Task: estimate the HSE06+D3 result for 2H beta-gallium selenide.
Answer: formation enthalpy -0.67 eV/atom
In the lab, GaSe (phase not stated) shows a formation enthalpy of -146.4 kJ/mol (298 K).

Task: estimate the r2SCAN meta-GGA result for RbCrOsO₆ [P312, trigonal].
Answer: formation enthalpy -1.59 eV/atom